compound, space group, theory, N(EF) [per eV per atom]
beta-CeS2, -, DFT-r2SCAN, 0.035
YMgSn, "Pnma, #62", DFT-r2SCAN, 0.46
MgAg2Au2, "C2/m, #12", DFT-r2SCAN, 0.27
V4NiGeC2, "P-6m2, #187", DFT-r2SCAN, 0.50
Co2Ni3, "R-3m, #166", DFT-r2SCAN, 0.97
Ni2Pd6Cu, Fmmm, DFT-r2SCAN, 0.88
Ba8PdPt2Au, "P2/m, #10", DFT-r2SCAN, 0.44
Sc3Ni2Ag, "P4/mmm, #123", DFT-r2SCAN, 0.67
TiMnSn, "P6_3/mmc, #194", DFT-r2SCAN, 0.59
ZrAl5, "Cmmm, #65", DFT-r2SCAN, 0.55
AgCu2TeSe, "P2_1/m, #11", DFT-r2SCAN, 0.41
Sr3TaO6, "C2/m, #12", DFT-r2SCAN, 0.41